First-principles data

Task: estimate the r2SCAN result for Ag6ZnAl (space group P-6m2).
Answer: stiffness coefficient c11 149 GPa, stiffness coefficient c12 103 GPa, stiffness coefficient c13 72.7 GPa, stiffness coefficient c33 173 GPa and stiffness coefficient c44 18.2 GPa

Task: estimate the r2SCAN result for the (110) W5Ge3 surface (space group I4/mcm) (outermost layer W2Ge, subsurface 2 W).
Answer: workfunction 4.5 eV

Q: What does r2SCAN give for Ba2Zn2Ga (space group C2/m)?
A: The bulk modulus (K) is 25.0 GPa.

Q: What does r2SCAN give for Ti3Pd4Si4 (space group Immm)?
A: The intraband plasma frequency is 1.43 eV, the r.m.s. Fermi speed is 2.33 ×10⁵ m/s, the ρ·λ is 65.5 ×10⁻¹⁶ Ω m², the minimum unscreened plasma frequency is 1.24 eV, the largest principal value of ωp is 1.62 eV and the ρλ product along the best axis is 52.7 ×10⁻¹⁶ Ω m².

Q: What does r2SCAN with HSE06 band edges give for a strontium antisite on the lanthanum site in SrLa2O4 (space group Fd-3m) (in the growth that favours it most) (remark: further charges may be stable)?
A: The defect formation energy at the valence band maximum (q = +1) is 1.86 eV, the defect formation energy at the valence band maximum (q = 0) is 1.32 eV and the defect formation energy at the valence band maximum (q = -1) is 2.20 eV.

Task: estimate the r2SCAN result for potassium in contact with gallium arsenide (110).
Answer: areal energy density of the interface -0.336 J m⁻²

Task: estimate the MACE-MPA-0 (machine-learned potential) result for YGaCO (space group R-3m) (on the lattice of YAlCO).
Answer: lowest ω_opt(Γ) (< 0 if imaginary) 75.12 1/cm

Task: estimate the the study of a defect (r2SCAN+rVV10, against HSE06's band edges) result for a chromium substitutional on indium in CdInPS (space group R3m).
Answer: defect formation energy at mid-gap under the most favorable growth conditions 1.60 eV

Task: estimate the HISS result for GaSbNP (space group P3m1).
Answer: lowest ω_opt(Γ) (< 0 if imaginary) 42.64 1/cm

Q: What does r2SCAN give for recoil-free γ-ray resonance absorption by iridium-193 in Ti3IrC (space group Imma)?
A: The Ir isomer shift relative to Ir metal is 2.07 mm/s.

Task: estimate the HSE06 result for Hg2TeO4 (space group C2/c).
Answer: computed energy band gap 2.6 eV

Task: estimate the r2SCAN+rVV10 with HSE06 band edges result for an antimony substitutional on tellurium in YCuTe2 (space group P3m1) (site 1c at 2/3 1/3 0.28).
Answer: (0/−1) charge transition level above the VBM 0.02 eV and (0/−1) charge transition level below the CBM 1.10 eV